{"compound": "Li2CoVO4", "space_group": "R-3m", "method": "r2SCAN meta-GGA", "total spin moment per formula unit [μB]": 0.00}
{"compound": "MoFe2B4", "space_group": "Immm", "method": "r2SCAN meta-GGA", "remark": "other calculations of this phase find no net moment", "total spin moment per formula unit [μB]": 2.15}
{"compound": "V2MoRh", "space_group": "P4/mmm", "method": "r2SCAN meta-GGA", "total spin moment per formula unit [μB]": 0.78}
{"compound": "LaBi2", "space_group": "Cmce", "method": "r2SCAN meta-GGA", "total spin moment per formula unit [μB]": 0.00}
{"compound": "LaF3", "space_group": "P63/m", "method": "r2SCAN meta-GGA", "total spin moment per formula unit [μB]": 0.00}
{"compound": "BeGaSiP3", "space_group": "P2_1", "method": "r²SCAN+rVV10", "total spin moment per formula unit [μB]": 0.00}
{"compound": "Ti6RhPt5", "space_group": "C2/m", "method": "r2SCAN meta-GGA", "total spin moment per formula unit [μB]": 0.00}
{"compound": "Fe7Pd3", "space_group": "P4/mmm", "method": "r2SCAN meta-GGA", "total spin moment per formula unit [μB]": 21.76}